Formula & Symmetry & Method & Result \\
\hline
SrCa2CO & P3m1 & PBEsol & unit cell volume (Z = 1) 122.9 Å³ \\
Mo2H & C2/m & N12 & unit cell volume 66.39 Å³; number of atoms in the cell 6; volume per atom 11.06 Å³ \\
LiAlSe2 (lithium aluminum selenide) & Aem2 & PET-MAD-S 1.6 (machine-learned potential) & unit cell volume 747.1 Å³; number of atoms in the cell 32 \\
tetragonal rutile tin dioxide & - & WC & cell volume (Z = 2) 75.51 Å³ \\